Calculated properties

PBEsol run on Cs2AuBr7 in I4/mmm finished: calculated lowest direct bandgap = 1.151 eV
r2SCAN run on LaMg₂Pt₂ in I4/mmm, No. 139 finished: N(EF) with SOC = 0.42 per eV per atom, cohesive energy per atom with spin-orbit coupling (SOC) = 4.46 eV per atom